According to r2SCAN+D3(BJ), CI3F [Pnma] has a cell volume V of 640.3 Å³ and a number of atoms in the cell of 20.
At the GGA-PBEsol level, monoclinic Ta3WAs4 [Cc] shows a cell volume V (Z = 4) of 545.8 Å³.
According to rVV10, chalcopyrite AgGaTe2 has a cell volume V of 513.4 Å³ and a number of formula units Z of 4.
At the LDA level, hexagonal TiNbCAs [P6_3mc] shows a cell volume V (8 atoms) of 105.6 Å³ and a volume per atom of 13.20 Å³.
At the AM05 level, rhombohedral NaLiNb2O6 [R3] shows a cell volume V (hexagonal axes) of 344.9 Å³, a number of formula units Z of 3 and a volume per atom of 11.50 Å³.
At the r²SCAN level, monoclinic Cu3IrO5 [P2_1/c] shows a cell volume V (Z = 4) of 372.6 Å³.
According to GFN1-xTB (tight binding), SiGe3 [P3m1] has a cell volume V (4 atoms) of 94.89 Å³ and a volume per atom of 23.72 Å³.
According to r²SCAN, orthorhombic MgSb2 [Pna2_1] has a cell volume V of 433.2 Å³ and a number of formula units Z of 4.
At the MS2 level, orthorhombic YF3 [Pnma] shows a cell volume V (Z = 4) of 191.8 Å³.
At the r2SCAN+D3(BJ)-ATM level, Ca3Pt4Zn [I4/mmm] shows a cell volume V (16 atoms) of 294.8 Å³.
According to r²SCAN, tetragonal Ca2Rh4ZnAs3 [P-4m2] has a cell volume V (10 atoms) of 175.7 Å³.
According to GGA-PBEsol, tetragonal TiNi4Al3 [I4/mmm] has a cell volume V (16 atoms) of 193.1 Å³ and a volume per atom of 12.07 Å³.
According to GGA-PBEsol, tetragonal KLaSn2O6 [P4/mmm] has a cell volume V (Z = 1) of 134.0 Å³ and a volume per atom of 13.40 Å³.
At the GGA-PBEsol level, tetragonal AuCuIn4 [P4/mmm] shows a cell volume V (6 atoms) of 130.8 Å³.
At the r²SCAN level, tetragonal CuAuAl2Se4 [I-42m] shows a cell volume V of 365.8 Å³, a number of formula units Z of 2 and a volume per atom of 22.86 Å³.
At the GGA-PBEsol level, orthorhombic CuAgO2 [Pmna] shows a cell volume V of 98.52 Å³, a number of formula units Z of 2 and a volume per atom of 12.31 Å³.
At the r²SCAN level, tetragonal B3C3N2 [P-4m2] shows a cell volume V (Z = 1) of 48.08 Å³.
According to r2SCAN+rVV10, rhombohedral Ta4Nb4Ru [R3] has a cell volume V (hexagonal axes) of 466.6 Å³ and a number of atoms in the cell of 27.
According to r²SCAN, Er2Ti2ReSi3 [I4/m] has a cell volume V (32 atoms) of 562.6 Å³.
At the optPBE-vdW level, monoclinic CaAs2O6 [C2/m] shows a cell volume V of 269.6 Å³ and a number of atoms in the cell of 18.
According to LDA, Ta4W [R-3m] has a cell volume V (hexagonal axes) of 251.5 Å³, a number of formula units Z of 3 and a volume per atom of 16.77 Å³.
At the rSCAN level, omeiite (OsAs2) shows a cell volume V (6 atoms) of 102.5 Å³.
At the EAM (force field) level, CoPd3Ni3 [R3m] shows a cell volume V (hexagonal axes, Z = 3) of 271.2 Å³ and a volume per atom of 12.92 Å³.
According to r2SCAN+rVV10, NiBBi [P-1] has a cell volume V of 1375 Å³, a number of formula units Z of 26 and a volume per atom of 17.63 Å³.